Calculated properties

crystal & space group & case & method & remark & result & experimental value \\
\hline
IrRh4Ta5 & No. 123 & - & DFT-r2SCAN & - & volume-specific absorption cross-section σ_abs/V of a small sphere in H₂O (400–700 nm) 10 μm²/μm³; volume-specific absorption cross-section σ_abs/V of a small sphere in H₂O (700–1350 nm) 6.7 μm²/μm³ & - \\
B3NO6 & No. 1 & - & G₀W₀@HSE06 & - & minimum direct G0W0 band gap (HSE06 starting point) 5.98 eV; Eg^dir − Eg (HSE06+G0W0) 0.00 eV & - \\
zinc-blende cobalt mononitride & - & - & DFT-r2SCAN & - & distance between the nearest cobalt and nitrogen atoms 1.84 Å & - \\
In3Nb2Y4C3 & No. 15 & - & DFT-r2SCAN & - & distance between the nearest niobium and carbon atoms 2.14 Å; distance between the nearest yttrium and carbon atoms 2.48 Å; In–In nearest-neighbor distance 2.94 Å & - \\
Zn5Ni2 & No. 127 & - & DFT-r2SCAN & - & ⟨ε2^inter⟩ (800–2500 nm) 14 & - \\
Ru2CaO6 & No. 162 & - & PBEsol+U & - & maximum polar-mode LO frequency ωLO 670 cm-1 & - \\
V2IrN & R3m & - & DFT-r2SCAN & - & bulk modulus B 305 GPa & - \\
MoZrSe3Te & No. 156 & - & TM & - & DOS within ~0.2 eV of EF 0.389 states/eV per atom & - \\
Ru2LaCaSi4 & No. 6 & - & DFT-r2SCAN & - & volume-specific absorption cross-section σ_abs/V of a small sphere in H₂O (400–700 nm) 14 μm²/μm³; volume-specific absorption cross-section σ_abs/V of a small sphere in H₂O (700–1350 nm) 7.6 μm²/μm³ & - \\
InP–GaAs0.5625Sb0.4375 heterointerface (substrate: InP(110)) & - & - & HSE06+SOC & - & conduction band lineup (second layer measured from the first layer) 0.073 eV; valence band lineup (first layer measured from the second layer) -0.805 eV; theoretical bandgap of the first layer 1.384 eV; theoretical bandgap of the second layer 0.653 eV & - \\
wurtzite AlP & P63mc & - & DFT-r2SCAN & - & max. phonon frequency 498 cm-1; highest longitudinal-optic mode frequency at the Brillouin zone centre 498 cm-1; mean vibrational frequency 307 cm-1; Debye temp. (from avg. phonon frequency) 589 K; width of the widest forbidden frequency range between phonon bands 7 cm-1; zero-point vibrational energy (ZPVE) 57.1 meV/atom & AlP (F-43m): Debye temperature = 687 K (300 K); AlP (zincblende, F-43m): zone-centre LO phonon = 62.1 meV, or 501 cm⁻¹ \\
ZnCdSb2P2 & Pm & 1 + 1 superlattice & MS0 & doubtful: it includes the strain energy of another functional's geometry & formation energy 0.26 eV/atom & - \\
PuLa3O7 & No. 63 & - & DFT-r2SCAN & - & hull distance 0.0 meV/atom; E_coh per atom 6.77 eV/atom; crystallographic density Dx 7.24 g/cc; SOC-corrected formation energy -3.630 eV/atom & - \\
CaTe3O8 & No. 15 & hole carriers & r2SCAN+SOC & - & max. power factor/τ (T = 300 K) 26 ×10¹⁰ W/(m K² s); max. power factor/τ (T = 600 K) 38 ×10¹⁰ W/(m K² s); max. power factor/τ (T = 900 K) 43 ×10¹⁰ W/(m K² s) & - \\
Sn2Al3CuCa3 & No. 189 & - & DFT-r2SCAN & - & avg. Bader charge (Ca) 1.33 e; avg. Bader charge (Cu) -1.29 e; avg. Bader charge (Al) 0.28 e; avg. Bader charge (Sn) -1.78 e & - \\
Nb2Sn4Hf2O13 & No. 1 & - & r2SCANh & - & theoretical band gap 2.24 eV & - \\